First-principles data

Compound & Space group & System & Method & Remark & Donor level (+/0) above E_v [eV] & Donor level (+/0) below E_c [eV] \\
\hline
GaO₄V & #12 & F-for-O substitution, site 4i at 0.37 0 0.3 & DFT-HSE06 & further charges may be stable & 2.56 & 1.15 \\